With r²SCAN+DMFT at 600 K, we obtain for Ti7SiN8 (Fm-3m) a minimum of the magnetic-ion character at the VBM and at the CBM (DMFT, 0 if gapless or if the gap is set by a wide band) of 0.00 %.

Calculations on ZrNb3Fe4Sb4 (P-43m) (double counting: fixed, bands: r2scan, kelvin: 600) with r²SCAN+DMFT at 600 K with a fixed double counting yield a minimum of the magnetic-ion character at the VBM and at the CBM (DMFT, 0 if gapless or if the gap is set by a wide band) of 0.00 %.

With r²SCAN+DMFT at 600 K with a fixed double counting, we obtain for NiSrN (#131) (double counting: fixed, bands: r2scan, kelvin: 600) a minimum of the magnetic-ion character at the VBM and at the CBM (DMFT, 0 if gapless or if the gap is set by a wide band) of 0.00 %.

With PBEsol+DMFT at 600 K with a fixed double counting, we obtain for NbMn2Si (#225) a minimum of the magnetic-ion character at the VBM and at the CBM (DMFT, 0 if gapless or if the gap is set by a wide band) of 0.00 %.

Calculations on Ni4ScAs2 (#136) (double counting: fixed, bands: r2scan, kelvin: 600) with r²SCAN+DMFT at 600 K with a fixed double counting yield a minimum of the magnetic-ion character at the VBM and at the CBM (DMFT, 0 if gapless or if the gap is set by a wide band) of 0.00 %.

With PBEsol+DMFT at 600 K, we obtain for BaVO3 (Pm-3m) (double counting: following, bands: pbesol, kelvin: 600) a minimum of the magnetic-ion character at the VBM and at the CBM (DMFT, 0 if gapless or if the gap is set by a wide band) of 0.00 %.

With r²SCAN+DMFT at 600 K with a fixed double counting, we obtain for L21 HfCo2Si (double counting: fixed, kelvin: 600) a minimum of the magnetic-ion character at the VBM and at the CBM (DMFT, 0 if gapless or if the gap is set by a wide band) of 0.00 %.

With PBEsol+DMFT at 600 K with a fixed double counting, we obtain for Pd3S8 (R-3) a minimum of the magnetic-ion character at the VBM and at the CBM (DMFT, 0 if gapless or if the gap is set by a wide band) of 0.00 %.